Simulation summary

* SrSc2O4 (Ama2): rigid-ion Morse (force field) unit-cell volume (28 atoms) 511.3 Å³
* CuTiNS (R-3m): r²SCAN cell volume (hexagonal axes) 306.5 Å³, number of formula units Z 6, volume per atom 12.77 Å³
* orthorhombic Li1 O4 Tc1 (#63): r²SCAN volume of the unit cell (24 atoms) 313.4 Å³
* monoclinic Ge1 Sc4 Se2 Te1 (#10): r²SCAN conventional cell volume (Z = 1) 175.2 Å³
* monoclinic Cd2 Mg1 O4 Zn1 (#8): MACE-MPA-0 (machine-learned potential) unit-cell volume 231.2 Å³, number of formula units Z 2, volume per atom 14.45 Å³
* rhombohedral Cd2 Ge1 O6 Si1 (#146): HSE06 volume of the conventional unit cell (hexagonal axes) 326.0 Å³, number of formula units Z 3
* rhombohedral As1 Hg6 Sb3 (#166): SevenNet-l3i5 (machine-learned potential) unit-cell volume (hexagonal axes) 967.7 Å³, number of atoms in the cell 30, volume per atom 32.26 Å³
* orthorhombic Mg1 Se2 Zn1 (#31): r²SCAN unit-cell volume 195.8 Å³, number of formula units Z 2, volume per atom 24.47 Å³
* trigonal Ca1 Cu2 Ga2 Sc1 (#164): r²SCAN unit cell volume (6 atoms) 111.0 Å³, volume per atom 18.50 Å³
* tetragonal B1 Ga2 In1 Sb4 (#115): r²SCAN volume of the unit cell 219.6 Å³, number of atoms in the cell 8
* LiBSe2 (I-42d): vdW-DF-C09 volume of the unit cell (16 atoms) 286.4 Å³
* tetragonal Bi1 Cu1 In1 (#107): rev-vdW-DF2 volume of the unit cell 138.3 Å³, number of atoms in the cell 6, volume per atom 23.05 Å³
* tetragonal B1 Cu1 Hg1 S4 Zn1 (#82): HSE06 unit cell volume (Z = 2) 288.0 Å³
* triclinic C8H6N2O2Te4 (#2): r2SCAN+D3(BJ) unit-cell volume (22 atoms) 320.6 Å³, volume per atom 14.57 Å³
* MgAl2SnO6 (P-3m1): r2SCAN+D3(BJ) volume of the conventional unit cell 110.2 Å³, number of atoms in the cell 10
* triclinic C2 O1 Rb1 S5 Sc1 (#1): GGA-PBEsol conventional cell volume 217.1 Å³, number of formula units Z 1
* Bi3FeMo2O12 (C2/c): B3LYP cell volume V (Z = 4) 1043 Å³
* monoclinic Au7 Bi2 Cd1 Pd8 (#8): r²SCAN unit cell volume 621.9 Å³, number of formula units Z 2, volume per atom 17.28 Å³
* tetragonal As2 Ba1 Be2 (#140): r2SCAN+rVV10 cell volume V 464.6 Å³, number of atoms in the cell 20
* orthorhombic Ca1 Ge1 O2 Sn1 Sr5 (#38): SevenNet-0 (machine-learned potential) unit cell volume 525.4 Å³, number of formula units Z 2
* tetragonal Ag1 Al1 Cu1 In1 Te4 (#82): PBEsol+U unit cell volume (Z = 2) 475.9 Å³
* ZrTi3O8 (P2/m): GGA-PBE unit cell volume (12 atoms) 135.2 Å³
* SbSeBr (P3m1): LDA unit cell volume (3 atoms) 83.28 Å³, volume per atom 27.76 Å³
* cubic B1 Co1 Fe2 Nb3 (#227): GGA-PBE unit cell volume 1539 Å³, number of formula units Z 16